Simulation summary

Crystal	Symmetry	System	Functional	Remark	Result
Y-Ni-Pd compound Y8Ni2Pd	C2/m	-	r2SCAN	-	hull distance 62 meV/atom; cohesive energy per atom 4.47 eV atom⁻¹; DOS at E_F 1.00 per eV per atom; band-structure Sommerfeld coefficient γ_band 25.9 mJ/(mol K²); D_calc 5.53 g cm⁻³
Hf4Co3Rh	R-3m	-	r2SCAN	-	hull distance 19 meV/atom; cohesive energy per atom 6.16 eV atom⁻¹; DOS at E_F 0.41 per eV per atom; band-structure Sommerfeld coefficient γ_band 7.68 mJ/(mol K²); D_calc 12.64 g cm⁻³; formation energy with SOC -0.537 eV atom⁻¹
Ca-Ni-Sn compound CaNiSn	P4/nmm	-	PBEsol+DMFT	-	coefficient of the T-linear term in the electronic heat capacity 6.495 mJ/(mol K²)
Ti4CN3	Pm-3m	element: Ti	r2SCAN, harmonic, at constant volume	-	isochoric heat capacity at 298 K from r2SCAN harmonic lattice dynamics 143.2 J/(mol K)
PaHICl	R3m	-	r2SCAN+rVV10	-	hull distance 11 meV/atom; cohesive energy per atom 4.26 eV atom⁻¹; DOS at E_F 0.05 per eV per atom; band-structure Sommerfeld coefficient γ_band 0.52 mJ/(mol K²); D_calc 6.81 g cm⁻³; formation energy with SOC -1.249 eV atom⁻¹
HfTiSe2Te2	P3m1	at 1.5 GPa	PBEsol+DMFT	-	coefficient of the T-linear term in the electronic heat capacity 4.800 mJ/(mol K²)
magnesium manganese telluride (Mg3MnTe4)	P-4m2	-	r2SCAN+rVV10	-	C_V,m at 50 K 78.4 J/(mol K); C_V,m at 100 K 132.8 J/(mol K); C_V,m at 200 K 176.0 J/(mol K); C_V,m at 298 K 188.0 J/(mol K); C_V,m at 600 K 196.8 J/(mol K); C_V,m at 1000 K 198.4 J/(mol K)
BaB2S4	R-3c	-	r2SCAN+rVV10	-	50 K vibrational entropy 33.6 J/(mol K); 100 K vibrational entropy 77.0 J/(mol K); 200 K vibrational entropy 143.5 J/(mol K); 298 K vibrational entropy 193.2 J/(mol K); 600 K vibrational entropy 297.5 J/(mol K); 1000 K vibrational entropy 381.5 J/(mol K)
sodium nickel oxide (NaNiO2)	P2_1/c	+3% shear strain between [100] and [010]	PBEsol+DMFT	-	coefficient of the T-linear term in the electronic heat capacity 39.668 mJ/(mol K²)
CuGa2:Zn,Sb (1 Zn_Cu per 7 Cu sites, 3 Sb_Ga per 14 Ga sites)	-	-	r2SCAN	it fails the test of stability	volume change relative to the constituent elements -4.29 %; formation enthalpy 0.00736 eV/atom; energy above competing phases 0.13 eV/atom
zirconium iron antimonide (Zr6FeSb2)	P-62m	-	PBEsol+DMFT	-	coefficient of the T-linear term in the electronic heat capacity 26.451 mJ/(mol K²)
iron gallium germanide (Fe3GaGe2)	P6/mmm	-	r2SCAN	-	hull distance 1 meV/atom; cohesive energy per atom 4.18 eV atom⁻¹; DOS at E_F 0.30 per eV per atom; band-structure Sommerfeld coefficient γ_band 4.26 mJ/(mol K²); D_calc 7.29 g cm⁻³